Calculated properties

compound & space group & theory & total magnetic moment per atom [Bohr magnetons per atom] \\
\hline
Mg$_4$HgS$_5$ & C2/m, monoclinic & r2SCAN+rVV10 & 0.00 \\
Sr$_4$HgSn$_2$ & R$\bar{3}$m, rhombohedral & r2SCAN & 0.00 \\
Fr3MnO4 & P21/m & r2SCAN+U & 0.00 \\
TaNbO$_5$ & P$\bar{1}$, triclinic & PBE & 0.00 \\
Os$_3$Te$_8$ & R$\bar{3}$, rhombohedral & r2SCAN & 0.00 \\
pyrite-type cobalt phosphosulfide & - & PBE & 0.00 \\
Ba$_8$CdGe$_3$ & Pm, monoclinic & r2SCAN & 0.00 \\
Sr2NiTaO6 & C2/m & r2SCAN & 0.00 \\
C14 YOs$_2$ & - & r2SCAN & 0.00 \\
Ti$_2$CoOs & Fm$\bar{3}$m, cubic & r2SCAN & 0.24 \\
Ge$_2$Te$_3$I$_4$ & R$\bar{3}$m, rhombohedral & r2SCAN+D4 & 0.00 \\
Ti$_3$Ru & Pm$\bar{3}$n, cubic & PBE & 0.00 \\
Fe$_2$Pb$_2$O$_7$ & Ima2, orthorhombic & PBE+U & 0.04 \\
KYCu$_2$O$_4$ & P4/mmm, tetragonal & r2SCAN & 0.00 \\
LiMgGa & Pnma, orthorhombic & PBEsol & 0.00 \\
AuTeI & P2$_1$/c, monoclinic & PBE & 0.00 \\